Simulation summary

We ran DFT-r2SCAN on Ra2AgF6 in Cmce and found that its mean spins with what they induce (Ag) is 1 μB.
When BaMn2V2O8 in I41/acd is calculated with DFT-r2SCAN, the mean spins with what they induce (Mn) is 4.93 μB.
We ran r²SCAN+U on Tl3Zn2MnF9 in P-3m1 and found that its mean spins with what they induce (Mn) is 5 μB.